DFT results

We ran HSE06 on BaO8P2Si (No. 12) (at 6 GPa) and found that its calculated Eg^dir is 7.805 eV.
We ran r2SCAN on InPd3Sc2 (No. 164) and found that its imaginary dielectric function ε2 (interband only) at 3 eV is 7.9 and its imaginary dielectric function ε2 (interband only) at 5 eV is 12.